ZrCo3Ge4 (Pm) / DFT (PBEsol) / volume of the unit cell (8 atoms) 113.3 Å³